Crystal  Theory  Relative volume of formation [%]  Enthalpy of formation from the elements [eV/atom]  Energy relative to the lowest-energy decomposition products [eV/atom]
Zn-substituted NiSn (1 of 10 Sn sites)  r2SCAN  -9.00  -0.224  0.048